First-principles data

We ran r2SCAN on Hf2Co4P3 in P-62m and found that its distance between the nearest cobalt and phosphorus atoms is 2.10 angstrom and its distance between the nearest hafnium and phosphorus atoms is 2.53 angstrom. We ran r2SCAN on the (10-14) SrBiFeTiO6 surface in R3 and found that its specific surface energy is 1.1 J/m2. When the (010) Ti2Se3 surface in P21/m (5.3 Å thick) is calculated with LDA (remark: doubtful: it includes the strain energy of another functional's geometry), the specific surface energy is 1.0 J/m2. When interstitial phosphorus (P_i) in BaMg2P2 in P-3m1 (growth conditions most conducive to defect formation) is calculated with r²SCAN+rVV10 with HSE06 band edges (remark: further charges may be stable), the formation energy E_f of the defect with charge -3 for a Fermi level at the top of the valence band is 8.12 eV. When MgSn2As2 in R-3m is calculated with vdW-DF-cx, the atomic volume is 24 Å^3/atom. When FeAs4 in C2221 is calculated with r2SCAN, the ⟨V_Bader⟩(Fe) is 11.4 Å3 and the ⟨V_Bader⟩(As) is 19.1 Å3. We ran GFN1-xTB (tight binding) on TiPt2Se6 in P-3m1 (pressure: 8 GPa) and found that its lowest ω_opt(Γ) (< 0 if imaginary) is -37.50 1/cm. We ran r2SCAN on YB4 in P4/mbm and found that its percentage change in lattice constant a for a volume change of 1% is 0.32 and its percent change in lattice parameter c per 1% change in volume is 0.36. We ran r2SCAN on Ni2MnS3 in P-3m1 and found that its incompressibility is 100 GPa. When PaFeH5 in Immm is calculated with r2SCAN, the calculated band gap with SOC is 0.00 eV. We ran r2SCAN on Sc6CuAu5 in Cmmm and found that its elastic constant C44 is 45.3 GPa, its elastic constant C55 is 56.1 GPa and its elastic constant C66 is 30.6 GPa. We ran r2SCAN on Au7GaGe2 in Cmmm and found that its atomic volume is 20 Å^3/atom. When HfWN2 in P-6m2 is calculated with LDA, the electronic density of states near the Fermi level (within about 0.2 eV) is 0.395 states/eV per atom and the Fermi-surface average of vF is 6.064 10⁵ m/s. When BaN2 in I4/mmm is calculated with r2SCAN, the L* is 81, the color coordinate a* is -11, the CIE b* is 22 and the CIELAB chroma C* is 25. We ran HSE06 on a random alloy of Hf0.9Zr0.1O2 in Pbca and found that its calculated band gap with SOC is 5.84 eV, its calculated Eg (direct) is 6.10 eV and its calculated band-gap bowing is 0.63 eV. When free carriers (electrons) in Bi6O8S in R-3 is calculated with HSE06+SOC, the Seebeck coefficient at 600 K and a carrier concentration of 1e+18 cm⁻³ is -602 uV/K, the Seebeck coefficient at 600 K and a carrier concentration of 1e+19 cm⁻³ is -405 uV/K, the Seebeck coefficient at 600 K and a carrier concentration of 1e+20 cm⁻³ is -214 uV/K and the Seebeck coefficient at 600 K and a carrier concentration of 1e+21 cm⁻³ is -62 uV/K. We ran r²SCAN+rVV10 on FrAuCl4 in C2/c and found that its average Bader charge of Fr is 0.89 e, its average Bader charge of Au is 0.83 e and its average Bader charge of Cl is -0.43 e. When LaMgB in Cmcm is calculated with r2SCAN, the La-site Vzz is 30.1 ×10²¹ V/m², the EFG asymmetry parameter η at the La site is 0.07, the magnitude of the La quadrupole coupling constant is 150 MHz, the position of the highest-frequency peak in the lanthanum NQR spectrum is 32.1 MHz, the Mg-site Vzz is -0.36 ×10²¹ V/m² and the EFG asymmetry parameter η at the Mg site is 0.52. We ran PBEsol on lautite (CuAsS) and found that its electronic density of states near the Fermi level (within about 0.4 eV) is 0.107 states/eV per atom. We ran r2SCAN on Y6CoS5 in C2/m and found that its elastic constant C11 is 152 GPa, its elastic constant C12 is 43.3 GPa, its elastic constant C13 is 53.2 GPa, its elastic constant C22 is 146 GPa, its elastic constant C23 is 51.2 GPa and its elastic constant C33 is 140 GPa. We ran r²SCAN+rVV10 on orthorhombic SrRuO3(100) on a cubic NiAl(110) substrate and found that its ideal work of separation (W_sep) is 1.85 J/m2, its shortest interatomic distance across the interface is 1.81 angstrom and its V_CPD is -0.02 eV. We ran PBEsol on tetragonal perovskite BaZrS3 and found that its incompressibility is 76 GPa. We ran DD-RSH-CAM on neutral phosphorus on the zinc site (P_Zn) in Fr4ZnP2 in R-3m (periodic cell with 28 atoms) (remark: doubtful) and found that its calculated width of the largest electronic gap close to EF is 0.623 eV and its calculated E_gap (HOMO-LUMO) is 0.623 eV. When Mg2ScWS3O3 in P1 is calculated with HISS, the electronic density of states near the Fermi level (within about 0.4 eV) is 0.206 states/eV per atom. We ran r2SCAN on the (001) surface of HfNi2Pt in P4/mmm (ending in 2 Ni over HfPt) and found that its E_vac − EF is 4.4 eV. We ran r²SCAN+rVV10 shifted to the HSE06 gap on K2PrI5 in Pnma (remark: 4f levels left out) and found that its optical absorption edge at 1 μm⁻¹ (direct transitions only) is 3.99 eV, its calculated onset energy in excess of the band gap Eg is 0.12 eV, its optical absorption edge at 10 μm⁻¹ (direct transitions only) is 4.09 eV, its 589 nm absorption coefficient due to k-conserving transitions is 0.00 per μm and its photovoltaic efficiency limit of a 0.5 μm film from direct optical transitions is 0.0 %. When Ruddlesden-Popper La2CoO4 in I4/mmm is calculated with r²SCAN+U shifted to the HSE06 gap, the long-wavelength refractive index is 2.18, the ε∞ is 4.76, the RI at 589 nm is 2.25, the birefringence Δn at long wavelengths is 0.059, the birefringence at a wavelength of 589 nm is 0.055 and the optical absorption edge at 1 μm⁻¹ (direct transitions only) is 3.42 eV. When Zr2TaC2 in C2/c is calculated with r²SCAN+DMFT at 600 K with a fixed double counting, paramagnetic, the gap in the paramagnetic DMFT spectral function is 0.0 eV, the m*/m_band (DMFT) is 1.02, the DMFT Sommerfeld coefficient per mole of formula units is 4.1 mJ/(mol K²), the largest DMFT instantaneous on-site magnetic moment (z component) is 1.62 μB and the largest PM-state long-lived site magnetic moment along one axis calculated with DMFT is 0.07 μB. When electrons in RbAuI3 in C2/m is calculated with HSE06+SOC, the maximum PF/τ at 300 K is 10 ×10¹⁰ W/(m K² s), the maximum PF/τ at 600 K is 18 ×10¹⁰ W/(m K² s) and the maximum PF/τ at 900 K is 26 ×10¹⁰ W/(m K² s). We ran r2SCAN on Ca2GaRhO5 in Cmc21 and found that its energy above the hull (EAH) is 28 meV atom⁻¹, its energy of cohesion is 5.26 eV/atom and its theoretical density is 5.24 g/cm3. When Nb2PtNi in I4/mmm is calculated with HSE06, the atomic volume is 15 Å^3/atom. We ran LAK on USi3 in Pm-3m and found that its lattice parameter along the a axis is 4.048 angstrom. Experiment gives USi3 (Pm-3m) a = 4.04 Å (Cu3Au type).